Simulation summary

Q: What does r2SCAN give for spinel MgSc2Se4?
A: The binding energy of a hydrogen-like donor is 39.9 meV, the orbital radius of a hydrogen-like donor is 12.3 Å and the static permittivity that screens a point charge is 14.6.